- KPdInCl6 [P312, #149]: r2SCAN+rVV10 shifted to the HSE06 gap direct absorption edge (α = 1 μm⁻¹) 2.79 eV, theoretical absorption edge offset above Eg 0.05 eV, direct absorption edge (α = 10 μm⁻¹) 4.31 eV, α_direct at λ = 589 nm 0.00 per μm, ideal solar cell efficiency η (thickness L = 0.5 μm, direct absorption) 3.2 %
- ferroelectric orthorhombic zirconia: r2SCAN maximum e33 over all directions 1.52 C m⁻², highest longitudinal piezoelectric charge constant d 3.3 pC/N, maximum shear piezoelectric charge constant 8.6 pC/N, magnitude of the piezoelectric charge constant under hydrostatic pressure 8.6 pC/N, highest longitudinal piezoelectric coefficient g 14.8 mV m/N, largest electromechanical coupling k_t² 2.9 %
- YCoGeO5 [Pbam, #55]: r2SCAN compression modulus 201 GPa
- CaCo2SiP [I4mm, #107]: TM density of electronic states g(E) within roughly 0.4 eV on either side of the Fermi level 0.596 states/eV per atom
- Ba2Cu2TeSF2 [P4mm, #99]: r2SCAN+SOC undoped a-axis Seebeck coefficient at 900 K -320 μV K⁻¹, intrinsic Scc(900 K) -917 μV K⁻¹
- La2Rh3AgGe4 [P-4m2, #115]: r2SCAN imaginary part of the dielectric constant due to interband transitions at 3 eV 8.6, imaginary part of the dielectric constant due to interband transitions at 5 eV 7.4
- BN/PtSeS van der Waals heterostructure: r2SCAN+rVV10 with HSE06 band edges conduction band offset of BN with respect to PtSeS 3.52 eV
- Pd2PtB [Imm2, #44]: r2SCAN imaginary part of the dielectric constant due to interband transitions at 0.5 eV 44, imaginary part of the dielectric constant due to interband transitions at 0.75 eV 43, imaginary part of the dielectric constant due to interband transitions at 1 eV 35, imaginary part of the dielectric constant due to interband transitions at 1.25 eV 38, imaginary part of the dielectric constant due to interband transitions at 1.5 eV 30, imaginary part of the dielectric constant due to interband transitions at 2 eV 18
- HoAlO3 [Pnma]: r2SCAN hole eff. mass (b direction) 1.8 m0, effective hole mass parallel to a 2.0 m0, effective hole mass along the crystallographic c axis 3.6 m0
- Au2Cd3 [P-3m1, #164]: optB88-vdW lowest zone-center optical phonon frequency (negative if imaginary) 62.23 cm⁻¹
- Al6P2AsSb3 [P3m1], -1.5% biaxial strain in the (11-20) plane: HSE06 theoretical smallest direct gap 0.739 eV, strain energy per atom 5.067 meV/atom, average in-plane stress (tensile positive) -2.146 GPa
- MgAg2Bi [P4/mmm, #123]: r2SCAN reflectance at 450 nm 70 %, reflectance at 550 nm 69 %, reflectance at 633 nm 69 %, reflectance at 650 nm 68 %